Simulation summary

DFT-r2SCAN run on rhombohedral aluminium triazide [R32, no. 155] finished: cell volume V (hexagonal axes, Z = 3) = 419.7 Å³, volume per atom = 13.99 Å³
DFT-PBEsol run on Nb6IrNi [Pm-3] finished: unit-cell volume = 130.6 Å³, number of atoms in the cell = 8
DFT-PBEsol run on tetragonal Tl2MgH4 [I4/mmm, no. 139] finished: conventional cell volume = 203.7 Å³, number of formula units Z = 2
DFT-PBEsol run on trigonal Ti9In2GaN3 [P-3m1, no. 164] finished: unit cell volume = 210.2 Å³, number of atoms in the cell = 15
DFT (LDA) run on AlB2-type scandium diboride [P6/mmm, no. 191] finished: unit cell volume (Z = 1) = 28.65 Å³
DFT-r2SCAN run on orthorhombic Ti2AuGa [Cmcm, no. 63] finished: volume of the unit cell (Z = 4) = 261.3 Å³
r2SCAN+rVV10 run on hexagonal K6InTe4Cl [P6_3mc, no. 186] finished: cell volume = 876.0 Å³, number of atoms in the cell = 24
DFT-r2SCAN run on hexagonal strontium chloride hydroxide [P6_3mc, no. 186] finished: unit-cell volume = 148.5 Å³, number of atoms in the cell = 8
PET-OMat-S (machine-learned potential) run on ZrPdNi2Si4 [Pm] finished: conventional cell volume = 230.0 Å³, number of atoms in the cell = 16
DFT-PBEsol run on rhombohedral Rb2InBiI6 [R3, no. 146] finished: volume of the conventional unit cell (hexagonal axes, Z = 3) = 1396 Å³
DFT-HSE06 run on MgAgCl3 [R-3] finished: unit cell volume (hexagonal axes, 30 atoms) = 684.5 Å³
PET-OMat-S (machine-learned potential) run on triclinic Mn2CuAs2O8 [P-1, no. 2] finished: cell volume (Z = 1) = 174.9 Å³
r2SCANh run on tetragonal Cs2Ag2TiS4 [P4_2/mcm, no. 132] finished: cell volume (18 atoms) = 507.4 Å³, volume per atom = 28.19 Å³
DFT (LDA) run on tetragonal Sr2ZrRuO6 [P4/mmm, no. 123] (remark: doubtful) finished: unit cell volume (Z = 1) = 125.5 Å³, volume per atom = 12.55 Å³
DFT-r2SCAN run on orthorhombic Ca3PbN [Pnma, no. 62] finished: unit-cell volume = 492.6 Å³, number of formula units Z = 4
r2SCAN+rVV10 run on rhombohedral CaTb6PtI12 [R-3, no. 148] finished: unit cell volume (hexagonal axes) = 2230 Å³, number of atoms in the cell = 60
SevenNet-l3i5 (machine-learned potential) run on Cu2CdPbS2Se2 [Fmm2] finished: conventional cell volume (32 atoms) = 780.8 Å³
r2SCAN+rVV10 run on orthorhombic stannous iodide [Pnma, no. 62] finished: conventional cell volume (Z = 4) = 477.2 Å³, volume per atom = 39.77 Å³
N12 run on rhombohedral LiScSn2O6 [R3, no. 146] finished: unit cell volume (hexagonal axes, Z = 3) = 340.4 Å³, volume per atom = 11.35 Å³
MACE-MPA-0 (machine-learned potential) run on rhombohedral Ta3WC3 [R3m, no. 160] finished: conventional cell volume (hexagonal axes) = 253.0 Å³, number of atoms in the cell = 21
HSE12s+SOC run on Ba2CoAgC [P4/mmm] (remark: doubtful: the cells may be in different spin or electronic states, so their differences needn't come from the stated change) finished: unit cell volume (Z = 1) = 131.2 Å³, volume per atom = 26.25 Å³
PET-MAD-S 1.6 (machine-learned potential) run on cubic Ba2Ta2O7 [Fd-3m, no. 227] finished: cell volume V = 1301 Å³, number of formula units Z = 8
MACE-MPA-0+D3(BJ) (machine-learned potential) run on triclinic CsAuSe2O8 [P-1, no. 2] finished: unit cell volume (12 atoms) = 222.2 Å³, volume per atom = 18.52 Å³
r2SCAN+rVV10 run on orthorhombic Cd3AsCl3 [Pnma, no. 62] finished: unit cell volume = 747.9 Å³, number of formula units Z = 4, volume per atom = 26.71 Å³
DFT-r2SCAN run on monoclinic MgZrAu4 [C2/m, no. 12] finished: cell volume V (12 atoms) = 218.4 Å³
DFT-PBEsol run on AgCoI4 [C2] finished: conventional cell volume (Z = 2) = 411.2 Å³
DFT-PBEsol run on rhombohedral BiTiAl2O6 [R3, no. 146] finished: unit cell volume (hexagonal axes) = 310.9 Å³, number of formula units Z = 3
DFT-r2SCAN run on Ni6RhIr [P-6m2] finished: volume of the conventional unit cell (Z = 1) = 92.48 Å³
DFT-r2SCAN run on orthorhombic CdInPS [I2_12_12_1, no. 24] finished: unit cell volume = 410.9 Å³, number of formula units Z = 4
DFT-r2SCAN run on Al2In2P2AsSb [Pm] finished: unit cell volume = 205.9 Å³, number of atoms in the cell = 8
AM05 run on tetragonal SnSiO4 [I-4, no. 82] (remark: doubtful) finished: unit cell volume = 219.0 Å³, number of formula units Z = 2
DFT-r2SCAN run on Rb2Li2STe [P4mm] finished: conventional cell volume = 168.2 Å³, number of formula units Z = 1